r²SCAN+rVV10 gives triclinic In₂HgO₂IBr₂ [P1̄] a net moment of 0.00 μB/formula unit.
HSE06 predicts that triclinic titanium vanadium molybdenum oxide TiV₂MoO₈ [P1̄] (remark: another spin order may be lower) has a magnetic moment per formula unit of 4.00 μB.
PBEsol+SOC gives rocksalt chromium mononitride (remark: other calculations of this phase find no net moment) a net moment per formula unit of 2.45 μB.
r²SCAN+rVV10 gives Al2CS [P-4m2] a total moment μ_tot of 0.00 μB per formula unit.
GGA-PBEsol gives monoclinic Mn₂Pt₃Ni₃ intermetallic [Cm] (remark: not the ground state) a net magnetic moment of 7.49 μB/formula unit.
r²SCAN gives WMnB2 [Amm2] a net moment per formula unit of 0.00 μB.
HSE06 gives ilmenite-type magnesium metagermanate a magnetic moment of 0.00 μB/formula unit.
BEEF-vdW predicts that CoAu2Ga2 [P3m1] (remark: another spin order may be lower) has a total spin moment per formula unit of 0.92 μB.
GGA-PBEsol gives CaNiO2 [Cmcm] a total magnetic moment per formula unit of 0.44 Bohr magnetons.
r²SCAN+U gives orthorhombic barium molybdenum oxide Ba₂MoO₄ [Immm] (remark: the magnetic order is undecided) a total spin moment of 0.00 μB per formula unit.
r²SCAN gives orthorhombic LaNiC₂ (lanthanum nickel carbide) [Amm2] a total moment μ_tot of 0.00 μB per formula unit.
HSE06 gives orthorhombic Rh₃Ni intermetallic [Fmmm] (remark: another spin order may be lower) a total magnetic moment of 2.20 μB/formula unit.
LDA predicts that cubic magnesium cobalt gallium carbide MgCo₆GaC₂ [Fm3̄m] has a magnetic moment per formula unit of 0.00 μB.
r²SCAN gives Mn2InGe [P4/mmm] (remark: doubtful: it relaxed to a cell whose proportions differ from the given one's by over 8%; another spin order may be lower) a magnetic moment per formula unit of 7.55 μB.
GGA-PBE predicts that tetragonal Co₂Ir intermetallic [I4/mmm] has a total magnetic moment of 0.00 μB per formula unit.
WC predicts that cubic scandium iron oxide Sc₃FeO [Pm3̄m] (remark: another spin order may be lower) has a total magnetic moment of 1.28 μB/formula unit.